DFT results

B₆Ba₃F₂O₁₁ (space group P2₁, No. 4)
functional: r2SCAN
remark: signs depend on the cell's orientation
electrons' part of the Pockels coefficient (r22): -0.63 pm/V
electrons' part of the Pockels coefficient (r61): 0.45 pm/V
electrons' part of the Pockels coefficient (r12): 0.45 pm/V
electrons' part of the Pockels coefficient (r32): 0.26 pm/V
electrons' part of the Pockels coefficient (r63): 0.32 pm/V
electrons' part of the Pockels coefficient (r41): 0.32 pm/V